Within r2SCAN+U, TlMn₄O₈ in C2/m, no. 12 is found to have a cell volume (Z = 2) of 394.7 Å³.
Within GFN1-xTB (tight binding), SiC in Pnnm is found to have a cell volume (8 atoms) of 92.84 Å³.
Within rSCAN, NaSbTe2 in R-3m is found to have a cell volume (hexagonal axes) of 381.7 Å³, a number of atoms in the cell of 12 and a volume per atom of 31.81 Å³.
Within DFT-HSE06, SrLi₂GeS₂Se₂ in C2, no. 5 is found to have a cell volume (16 atoms) of 362.1 Å³ and a volume per atom of 22.63 Å³.